Formula, Symmetry, Case, Method, Remark, Result
Ra4TeI5, Immm, -, r²SCAN+rVV10, -, visible light transmission (VLT) through a 10 nm film 95 %; energy width ΔE of the hyperbolic window 0.59 eV; mean imaginary dielectric constant ε₂ due to interband transitions at wavelengths of 800 to 2500 nm 2.4
Y2Pt6Si, C2/m, -, r2SCAN, -, ωp 3.70 eV; √⟨v_F²⟩ 5.27 ×10⁵ m/s; product of resistivity and mean free path 20.3 ×10⁻¹⁶ Ω m²; minimum plasma energy ħω_p 3.43 eV; max. plasma freq. 4.10 eV; resistivity × MFP along the best axis 16.6 ×10⁻¹⁶ Ω m²
Ca2CoRh4B4, "Fmmm, orthorhombic", -, r2SCAN, "metallic, and in good metals electrons carry most of the heat", bulk-to-shear modulus ratio 1.75; speed of longitudinal sound waves 6.54 km s⁻¹; transverse wave speed cT 3.72 km s⁻¹; average acoustic velocity 4.14 km s⁻¹; Debye temperature (ΘD) 525 K; minimum lattice thermal conductivity κ_min 1.4 W/m-K
Ba2LaSbO6, "R-3, rhombohedral", free carriers (electrons), r²SCAN + spin-orbit coupling, -, "S (600 K, doping 1e+18 cm⁻³) -651 μV K⁻¹; S (600 K, doping 1e+19 cm⁻³) -453 μV K⁻¹; S (600 K, doping 1e+20 cm⁻³) -260 μV K⁻¹; S (600 K, doping 1e+21 cm⁻³) -98 μV K⁻¹"
Pd2Au3In2, "C2/m, monoclinic", -, r2SCAN, -, unscreened Drude plasma energy 7.14 eV; lowest unscreened intraband plasma energy over electric-field directions 6.25 eV; Q_LSP (−ε′/ε″) at 633 nm 0.91; solar absorptivity of the opaque material 29 %; visible light transmission (VLT) through a 10 nm film 36 %; energy width ΔE of the hyperbolic window 0.00 eV
trigonal Se, "P3121, trigonal", -, r²SCAN+rVV10, -, average electron effective mass 0.24 mₑ
Y12InGa6, "Im-3, cubic", -, r2SCAN, -, formation enthalpy -0.50 eV atom⁻¹
skutterudite-type NiSb3(110), -, "Sb termination above 2 Sb and, on the other side, 2 Sb termination above Ni2Sb2", r2SCAN, -, averaged surface energy E_surf 0.56 J m-2; average isotropic surface stress (positive = tensile) 0.9 N/m
Gd2Ru2O7, Fd-3m, -, r2SCAN, -, hydrostatic pressure coefficient of the energy gap -3.3 meV/GPa; calculated V(dE_g/dV) 0.68 eV; calculated derivative of the smallest direct gap with respect to ln V 0.20 eV; logarithmic volume derivative of the magnetic moment 0.11; bulk modulus −V(∂P/∂V) 206 GPa
YCoGa4, Pmma, -, r2SCAN, -, formation enthalpy -0.46 eV atom⁻¹
Zr6CON2, "R3, rhombohedral", -, r2SCAN, -, average Bader charge of Zr 1.27 e; average Bader charge of C -2.25 e; average Bader charge of O -1.49 e; average Bader charge of N -1.93 e
BaSi(PO4)2, "C2/m, monoclinic", interstitial barium, HSE06, further charges may be stable, (2+/0) charge transition level above the VBM 5.22 eV; (2+/0) charge transition level below the CBM 2.17 eV
BaYPd10, "Pmmm, orthorhombic", -, r2SCAN, -, bulk resistivity times mean free path along the axis where the product is largest 21.7 ×10⁻¹⁶ Ω m²
Sr3CaSn16, "Imm2, orthorhombic", -, r2SCAN, -, electric field gradient Vzz at Ca 0.34 ×10²¹ V/m²; Ca quadrupolar asymmetry parameter ηQ 0.50; magnitude of the Ca quadrupole coupling constant 0.339 MHz; highest Ca NQR frequency 0.071 MHz
Ce3AmZr4O14, R-3m, -, r²SCAN+U, -, μ_0M_s 0.34 T
BaPd2Al5, "Immm, orthorhombic", -, PBEsol, -, cell volume per atom 19.4 Å³ per atom
CeCdPN, R-3m, -, r2SCAN, -, conduction-band effective mass parallel to the ab plane 7.0 mₑ; electron effective mass me* along the c direction 1.7 mₑ
GdTl3, "Pm-3m, cubic", -, r2SCAN, -, modulus of rigidity (G) 19.1 GPa; Young's modulus (Y) 51.1 GPa; lateral contraction ratio ν 0.34; mass density 11.9 g/cc; bulk modulus −V(∂P/∂V) 53.4 GPa; A^U 0.33
NaCl5, "Cm, monoclinic", -, HSE06, -, calculated direct band gap 3.36 eV; bandgap calculated with spin–orbit coupling (SOC) 3.14 eV
SrTaBiO6, "P312, trigonal", -, HSE06+BSE, -, binding energy Eb of the lowest-energy direct exciton 0.635 eV; energy of the first bright exciton 2.755 eV; BSE refractive index at 589 nm 2.323
Sr3LaY2Te6, C2/m, -, r²SCAN+rVV10, -, average QTAIM atomic volume of Sr 20.2 Å3; average QTAIM atomic volume of La 24.7 Å3; average QTAIM atomic volume of Y 17.8 Å3; average QTAIM atomic volume of Te 46.3 Å3
Ni3Cu2Ge, Cmmm, -, HSE06, -, Debye temperature from elastic constants 404.4 K
MgAgAs-type TmAuSn, -, -, r2SCAN, 4f levels left out, E_above_hull 0.0 meV per atom; mass density 11.1 g/cc; ΔHf (incl. SOC) -0.960 eV atom⁻¹
CaRhPtAl5, "Imm2, orthorhombic", -, r2SCAN, -, bulk resistivity times mean free path along the axis where the product is largest 20.5 ×10⁻¹⁶ Ω m²